DFT results

## As1 O6 Sr1 Ta1 [P312]
r2SCAN meta-GGA results
remark: signs depend on the cell's orientation
EO coefficient r22: -3.98 pm/V
EO coefficient r41: -0.43 pm/V

## BaPbHgO2Br2 [Cm]
r2SCAN meta-GGA results
frequency of the lowest Γ-point optical mode (negative values denote imaginary frequencies): 46.45 cm^-1
average high-frequency dielectric constant: 4.335
static refractive index n(0) averaged over directions: 2.082

## zircon-type LuVO₄
an optimally tuned hybrid (PBE-based) results
optimally tuned short-range exact-exchange fraction: 23.1 %
Wannier spread Ω of the orbital used for tuning: 1.10 Å²

## Fe1 O24 P6 Sb2 Ti3 [R3]
r²SCAN+U results
net magnetization: 0.17 Bohr magnetons per atom

## Na2 Sb1 Se4 Y1 [P2/m]
r²SCAN+rVV10 shifted to the HSE06 gap results
theoretical absorption edge offset above E_g: 0.37 eV
direct absorption edge (α = 10 μm⁻¹): 2.64 eV
direct absorption coefficient at 589 nm: 1.1 per μm
ideal PCE at 0.5 μm absorber thickness (direct transitions only): 16.6 %

## Be1 O4 V2(110) surface [P2₁/c]
r²SCAN+U results
E_surf: 1.63 J/m^2

## Hf1 Ir1 Ni1 Rh1 [Pmmm]
r2SCAN meta-GGA results
average Bader volume of Hf: 11.4 Å3
average Bader volume of Ni: 11.8 Å3
average Bader volume of Rh: 16.0 Å3
average Bader volume of Ir: 18.5 Å3

## Cl6 K2 Rb1 Ti1 [P1]
r²SCAN+U+rVV10 results
mean net atomic charge of Rb from Bader analysis: 0.86 e
mean net atomic charge of K from Bader analysis: 0.88 e
mean net atomic charge of Ti from Bader analysis: 1.95 e
mean net atomic charge of Cl from Bader analysis: -0.76 e